Simulation summary

We ran DFT-HSE06 on Bi₂PrLi₃ (space group P3̄m1) (remark: 4f levels left out) and found that its calculated band gap is 0.0 eV.
We ran r2SCAN+rVV10 on MgY2Ni4Ge3 (space group P-4m2) (remark: doubtful: it includes the strain energy of another functional's geometry) and found that its formation energy is -0.6 eV per atom.
When Ga₅AgMg₄ (space group P4/mmm) is calculated with DFT-r2SCAN, the interband ε2 (0.5 eV) is 99, the interband ε2 (0.75 eV) is 65, the interband ε2 (1 eV) is 31, the interband ε2 (1.25 eV) is 31, the interband ε2 (1.5 eV) is 18 and the interband ε2 (2 eV) is 14.
When Bi₃Ba₆O₂ (space group I4/mmm) is calculated with r2SCAN+rVV10, the reflectance (450 nm) is 28 %, the reflectance (550 nm) is 26 %, the reflectance (633 nm) is 25 % and the reflectance (650 nm) is 24 %.